When CaIn4Zn [Cmcm, no. 63] is calculated with HSE06, the calculated VBM–CBM gap is 0.00 eV. When amorphous Zn79Si21 oxide is calculated with r2SCAN+rVV10 (remark: a learned potential made the glass), the harmonic specific heat at 100 K is 0.249 J/g·K, the harmonic specific heat at 150 K is 0.351 J/g·K, the harmonic specific heat at 200 K is 0.429 J/g·K, the harmonic specific heat at 250 K is 0.489 J/g·K, the harmonic specific heat at room temperature is 0.534 J/g·K and the harmonic specific heat at 400 K is 0.594 J/g·K.